DFT results

Within r²SCAN, Au2ZnAsS4 [I-42m] is found to have a unit-cell volume of 350.7 Å³ and a number of formula units Z of 2.
InS [I4/mcm] was studied in HSE06, where its volume of the unit cell (16 atoms) equals 414.7 Å³.
Na4CoRh3O8 [R-3m] was studied in r²SCAN+U, where its volume of the conventional unit cell (hexagonal axes, 48 atoms) equals 498.7 Å³.
Within PBEsol, ErNiGe2 [Cmcm] is found to have a volume of the unit cell of 270.7 Å³ and a number of formula units Z of 4.
Within r²SCAN, Zr4Ag3In [P4/mmm] is found to have a cell volume of 161.8 Å³, a number of atoms in the cell of 8 and a volume per atom of 20.23 Å³.
SrB4O7 [Pmn2_1] was studied in PET-OMATPES (a learned potential that was trained on r²SCAN), at its own relaxed structure and not DFT's, where its unit cell volume (Z = 2) equals 201.6 Å³.
TiTaMnIr [F-43m] was studied in SevenNet-l3i5 (machine-learned potential), where its unit cell volume equals 239.4 Å³ and its number of formula units Z equals 4.
Within r²SCAN, MoAl3 [C2/m] is found to have a unit cell volume (Z = 8) of 479.0 Å³ and a volume per atom of 14.97 Å³.
Sc6Ta2C7 [C2/m] was studied in r²SCAN, where its unit-cell volume equals 782.4 Å³ and its number of atoms in the cell equals 60.
PbCdSTe [R3m] was studied in PBE, where its cell volume V (hexagonal axes, 12 atoms) equals 332.0 Å³.
Cd3Hg3S4Te2 [P3m1] was studied in SOGGA, where its unit cell volume (Z = 1) equals 332.2 Å³.
Ti3WN6 [C2/m] was studied in r²SCAN, where its unit-cell volume (Z = 4) equals 522.8 Å³ and its volume per atom equals 13.07 Å³.
CoSi2Al6 [P-62m] was studied in r²SCAN, where its conventional cell volume (9 atoms) equals 136.2 Å³.
KNaSO4 [P3m1] was studied in r²SCAN, where its conventional cell volume equals 193.1 Å³ and its number of formula units Z equals 2.
Within vdW-DF, RuNi2Ga [Fm-3m] is found to have a unit-cell volume (16 atoms) of 210.9 Å³ and a volume per atom of 13.18 Å³.
CaMg5La4 [P4/mmm] was studied in r²SCAN+D3(BJ), where its volume of the unit cell (Z = 1) equals 307.9 Å³.
Within r²SCAN+rVV10, RbTlIn3Br5 [P1] is found to have a cell volume V (10 atoms) of 316.3 Å³ and a volume per atom of 31.63 Å³.
Within PBE, Ge4TeS3 [Pm-3m] is found to have a volume of the unit cell of 177.3 Å³ and a number of formula units Z of 1.
HgGaSbTe [R3m] was studied in PET-OMAD-S (machine-learned potential), where its cell volume V (hexagonal axes) equals 376.1 Å³, its number of atoms in the cell equals 12 and its volume per atom equals 31.34 Å³.
Within r²SCAN, MgWN2 [P6_3/mmc] is found to have a volume of the unit cell of 79.04 Å³ and a number of formula units Z of 2.
MnPSe [Pmn2_1] was studied in PBEsol, where its unit cell volume equals 84.30 Å³ and its number of formula units Z equals 2.
Within PBEsol, zinc-blende GaAs is found to have a cell volume of 181.5 Å³ and a number of atoms in the cell of 8.
Within HSE06, CsAlAsH [P3m1] is found to have a unit cell volume of 99.39 Å³ and a number of formula units Z of 1.
TaTi3C2Ge2 [Pmm2] was studied in LAK, where its unit cell volume (8 atoms) equals 117.5 Å³ and its volume per atom equals 14.68 Å³.
Within rev-vdW-DF2, ScGe2SbTe5 [P3m1] is found to have a conventional cell volume of 262.6 Å³ and a number of atoms in the cell of 9.
Within MACE-MPA-0 (machine-learned potential), LaLuO3 [P3m1] is found to have a volume of the unit cell of 73.37 Å³ and a number of formula units Z of 1.
Within SevenNet-0 (machine-learned potential), Zr2CN [C2/c] is found to have a volume of the conventional unit cell (32 atoms) of 408.1 Å³ and a volume per atom of 12.75 Å³.
Y3SiC [Pm-3m] was studied in PBEsol, where its cell volume equals 107.0 Å³ and its number of atoms in the cell equals 5.
Ba3SrMo4O16 [P1] was studied in r²SCAN+U, where its unit cell volume equals 389.3 Å³ and its number of atoms in the cell equals 24.
NaCl-type DyP was studied in r²SCAN, where its unit-cell volume (8 atoms) equals 181.8 Å³.
CaPb(CN2)2 [R-3m] was studied in r²SCAN+rVV10, where its unit cell volume (hexagonal axes) equals 375.8 Å³ and its number of atoms in the cell equals 24.
Within r²SCAN+U, SrAcMo2O8 [I-4m2] is found to have a conventional cell volume of 409.9 Å³ and a number of formula units Z of 2.